Simulation summary

r²SCAN gives Ca3AlN3 in P21/c a mean Bader basin volume (Ca) of 12.8 Å³, a mean Bader basin volume (Al) of 4.0 Å³ and a mean Bader basin volume (N) of 19.8 Å³.
r²SCAN predicts that Sc2Fe3Pt in P63/mmc has a colour CIELAB (L*) of 78, a colour CIELAB (a*) of 3, a colour CIELAB (b*) of 4 and a colour CIELAB (C*) of 5.